Calculated properties

Ag6Ga (space group C2/m) by MACE-MPA-0 (machine-learned potential) => unit-cell volume (14 atoms) 249.1 Å³
Nd15Bi2O4(AsO4)15 (space group P1) by r2SCAN => unit-cell volume 1292 Å³, number of atoms in the cell 96, volume per atom 13.46 Å³
TiTaAl6 (space group Cmmm) by r2SCAN => unit-cell volume 250.1 Å³, number of atoms in the cell 16, volume per atom 15.63 Å³
Ba2SrZn (space group Cmm2) by r2SCAN => unit-cell volume (8 atoms) 373.1 Å³
La2FeO2S2 (space group C2/m) by PBEsol => unit-cell volume (Z = 2) 249.2 Å³
CaAg7BeIn23As16Se16 (space group P1) by HSEsol => unit-cell volume 1743 Å³, number of formula units Z 1
CsKSbH (space group P3m1) by B1WC => unit-cell volume 146.0 Å³, number of atoms in the cell 4
Sc2Bi2As3Br3 (space group C2/m) by PBE+D3(BJ) => unit-cell volume 544.5 Å³, number of atoms in the cell 20
WAu4 (space group I4/mmm) by AM05 => unit-cell volume (Z = 2) 165.2 Å³
Sr2TiSnO6 (space group I4/m) by PBEsol => unit-cell volume (Z = 2) 250.5 Å³
HfPtS2Se2 (space group Cm) by optB88-vdW => unit-cell volume 266.3 Å³, number of atoms in the cell 12
Ru3Sn7 (space group Im-3m) by PBE => unit-cell volume 850.0 Å³, number of formula units Z 4, volume per atom 21.25 Å³
BaSnS2 (space group P2_1/c) by PBEsol => unit-cell volume 448.9 Å³, number of atoms in the cell 16
VCuAl (space group P4/nmm) by PBEsol => unit-cell volume 78.40 Å³, number of formula units Z 2
RaMnTeO6 (space group P312) by PBEsol => unit-cell volume 135.2 Å³, number of atoms in the cell 9
TlInSe2O6F2 (space group Pm) by PBEsol => unit-cell volume 186.2 Å³, number of formula units Z 1
Cu3SiO3 (space group P1) by r2SCAN => unit-cell volume (Z = 10) 902.3 Å³, volume per atom 12.89 Å³
W3Rh2Pt (space group P3m1) by mBEEF => unit-cell volume (Z = 1) 88.18 Å³
Sn6SiO8 (space group P6_3mc) by r2SCAN => unit-cell volume (Z = 2) 549.9 Å³
TaNb (space group Pm-3m) by r2SCAN => unit-cell volume 36.07 Å³, number of atoms in the cell 2
RhRuAl2 (space group Fm-3m) by PET-OMAD-S (machine-learned potential) => unit-cell volume 209.2 Å³, number of formula units Z 4
Cd5Hg3SSeTe6 (space group P1) by Stillinger-Weber (force field) => unit-cell volume 509.1 Å³, number of formula units Z 1, volume per atom 31.82 Å³
Cu13Mg3Co4Pt3Rh3O26 (space group R3) by r2SCAN+U => unit-cell volume (hexagonal axes, Z = 3) 1727 Å³
RuBr2Cl2 (space group Cmmm) by r2SCAN+rVV10 => unit-cell volume (Z = 2) 250.4 Å³
Sn2GeSi9 (space group P31m) by PBE => unit-cell volume (Z = 1) 276.0 Å³, volume per atom 23.00 Å³
La2CCl (space group R-3m) by HSE06 => unit-cell volume (hexagonal axes) 282.7 Å³, number of formula units Z 3
Rh4NiAu (space group P4/mmm) by MACE-MPA-0 (machine-learned potential) => unit-cell volume (Z = 1) 86.03 Å³
Mg3HgSe4 (space group P-43m) by PBE0 => unit-cell volume (8 atoms) 215.9 Å³
NaLiWO4 (space group P4_122) by r2SCAN => unit-cell volume 338.5 Å³, number of formula units Z 4, volume per atom 12.09 Å³
HZO (HfZrO4) (space group P2_1/c) by PBEsol => unit-cell volume 150.4 Å³, number of atoms in the cell 12, volume per atom 12.53 Å³
Y2CdN (space group Cmcm) by r2SCAN => unit-cell volume (16 atoms) 322.9 Å³
Hf2O3Se (space group P2_1/m) by r2SCAN+rVV10 => unit-cell volume 341.5 Å³, number of formula units Z 4, volume per atom 14.23 Å³